First-principles data

Cs₃InO₃ in No. 14 / r2SCAN+rVV10 / Pugh's ratio B/G 3.00 / compressional wave velocity 3.07 km s⁻¹ / speed of sound (transverse waves) 1.48 km s⁻¹ / Debye-averaged speed of sound 1.66 km s⁻¹ / T_Debye 170 K / minimal lattice thermal conductivity (k_min) 0.40 W/m·K
CsPuF₅ in No. 15 / r2SCAN+U / volume per atom 26.6 Å³/atom
stannite Cu₂BeSnS₄ / HSE06 + spin-orbit coupling / electrical conductivity per relaxation time σ/τ of the undoped material at 600 K 6.3e-05 ×10¹⁸ per Ω m s / electrical conductivity per relaxation time σ/τ of the undoped material at 900 K 0.0055 ×10¹⁸ per Ω m s
Ba₆Bi₂AsSe in No. 14 / r2SCAN+rVV10 / spin contribution to the total magnetic moment with SOC 0.96 μB per formula unit
BaNiZnF₆ in No. 149 / HSE / largest local spin magnetic moment μ_spin 1.800 μ_B
K₂SeI₄ in No. 139 / r²SCAN / min. optical phonon freq. at Γ (imag. as negative) 31.98 cm-1 / mean electronic dielectric constant ε∞ 4.077 / directionally averaged long-wavelength refractive index 2.019
LaAg₃Al₂ in No. 191 / r²SCAN / enthalpy of formation -0.27 eV/atom
AgGaSiS4 in I-4, P on Si's site, in the growth that favours it most / r2SCAN with HSE06 band edges (remark: further charges may be stable) / ΔHf (EF = E_VBM + Eg/2) 0.91 eV
magnesium telluromolybdate in No. 18, N_O defect, 4c (0.23, 0.17, 0.21) / r2SCAN+rVV10 with HSE06 band edges (remark: further charges may be stable) / (+/3+) thermodynamic transition level above the valence band edge 0.99 eV / (+/3+) thermodynamic transition level below the conduction band edge 3.20 eV / (0/+) thermodynamic transition level above the valence band edge 1.24 eV / (0/+) thermodynamic transition level below the conduction band edge 2.96 eV / (-/0) thermodynamic transition level above the valence band edge 1.39 eV / (-/0) thermodynamic transition level below the conduction band edge 2.80 eV
Sr₂PtGe in No. 11 / r²SCAN / mean atoms-in-molecules (AIM) basin volume for Sr 21.6 Å³ / mean atoms-in-molecules (AIM) basin volume for Pt 37.0 Å³ / mean atoms-in-molecules (AIM) basin volume for Ge 33.8 Å³
Ni₂F₅ in No. 12 / r2SCAN+U / magnetic moment 0.43 μB per atom
YTiIr₂Ga in No. 119 / r²SCAN / imaginary part of the interband dielectric function at 0.5 eV 36 / imaginary part of the interband dielectric function at 0.75 eV 54 / imaginary part of the interband dielectric function at 1 eV 30 / imaginary part of the interband dielectric function at 1.25 eV 23 / imaginary part of the interband dielectric function at 1.5 eV 16 / imaginary part of the interband dielectric function at 2 eV 16
BaAg₂Se₂ in No. 139 / HSE / theoretical direct band gap 1.71 eV / theoretical band gap with SOC 1.64 eV
potassium germyl in No. 11, V_Ge defect, chemical potential limit: equilibrium with host decomposition phases / r2SCAN with HSE06 band edges / ΔHf (EF = E_VBM + Eg/2) 0.78 eV
HgVO₃ in No. 2, electrons as charge carriers / r2SCAN + spin-orbit coupling / Seebeck coefficient (1e+18 cm⁻³ doping, 300 K) -632 μV K⁻¹ / Seebeck coefficient (1e+19 cm⁻³ doping, 300 K) -435 μV K⁻¹ / Seebeck coefficient (1e+20 cm⁻³ doping, 300 K) -242 μV K⁻¹ / Seebeck coefficient (1e+21 cm⁻³ doping, 300 K) -87 μV K⁻¹
Al2CrS4 in P-1 / r²SCAN / enthalpy of formation -1.11 eV/atom
ZrPdPt₄ in No. 63 / r²SCAN / principal EFG component Vzz at the Zr site 2.24 ×10²¹ V/m² / Zr-site field-gradient asymmetry parameter 0.07 / Zr quadrupolar coupling magnitude 9.54 MHz / Zr NQR frequency ν_NQR (highest line) 2.86 MHz / principal EFG component Vzz at the Pd site -5.28 ×10²¹ V/m²
orthorhombic silicon disulfide, -2.25% strain along the [010] axis, no transverse cell relaxation / rev-vdW-DF2 / theoretical direct band gap 2.799 eV
wurtz-kesterite Ag₂ZnSiS₄ / r²SCAN / elastic constant C11 116 GPa / elastic constant C12 49.8 GPa / elastic constant C13 50.7 GPa / elastic constant C22 89.2 GPa / elastic constant C23 54.4 GPa / elastic constant C33 92.5 GPa
ordered BeTe₀.₅S₀.₅ in No. 122, N_S defect / r2SCAN with HSE06 band edges (remark: further charges may be stable) / (-/0) thermodynamic transition level above the valence band edge 0.48 eV / (-/0) thermodynamic transition level below the conduction band edge 2.51 eV
Cd₅Cu₃ in No. 107 / r²SCAN / density ρ 9.134 g/cm^3 / average distance from each atom to its closest neighbor 2.700 Å / a 4.463 Å / unit cell dimension c 13.74 Å / avg. NN distance at the Cd site (12 neighbors) 2.977 Å
NaSr₄GdAg₆(AsO₄)₆ in No. 1 / r²SCAN (remark: the magnetic order is undecided) / site magnetic moment (max.) 6.86 μ_B / μ0M 0.13 T / min(E_non-FM) − EFM 0.0 meV per magnetic atom
Hg0.886Cd0.114Te in F-43m, random alloy / r2SCAN+rVV10 / enthalpy of formation -0.20 eV/atom
VWSi2C4 in P3m1, on the lattice of NbWSi2C4 / PBEsol+DMFT / maximum dynamically screened moment of a d shell in the paramagnetic state 0.111 μ_B / largest instantaneous d-electron local moment 1.688 μ_B / m*/m_band 1.063